[HSE06+D3] Li2PdBr6 (P-31m): unit cell volume = 236.2 Å³, number of atoms in the cell = 9
[r²SCAN] Ca3Zn8In3 (Immm): unit cell volume = 567.6 Å³, number of atoms in the cell = 28, volume per atom = 20.27 Å³
[r²SCAN] CuPO3 (C2/m): unit cell volume = 276.8 Å³, number of atoms in the cell = 20
[PET-OMAD-S+D3(BJ) (machine-learned potential)] ScHBr2 (P6_3/mmc): unit cell volume = 142.4 Å³, number of formula units Z = 2
[SevenNet-l3i5 (machine-learned potential)] Bi2TaPO8 (Cm): unit cell volume = 301.2 Å³, number of atoms in the cell = 24
[HSE] HgZnSSe (P6_3mc): unit cell volume = 196.4 Å³, number of formula units Z = 2, volume per atom = 24.54 Å³
[r²SCAN] ScTiPbN (P-6m2): unit cell volume = 259.2 Å³, number of atoms in the cell = 16
[MS1] ScRhGa5 (P4/mmm): unit cell volume (7 atoms) = 117.5 Å³, volume per atom = 16.79 Å³